Compound & Space group & Method & Remark & Result \\
\hline
ScZn$_{12}$/AlP (110) Schottky junction & - & DFT-r2SCAN & - & energy per unit interface area 0.87 J/m^2 \\
LaNb$_{3}$O$_{9}$ & #5 & DFT-r2SCAN & signs depend on the cell's orientation & SHG coefficient d$_{22}$ -15.2 pm/V; SHG coefficient d$_{23}$ -6.26 pm/V; SHG coefficient d$_{16}$ -4.61 pm/V; SHG coefficient d$_{14}$ -0.61 pm/V \\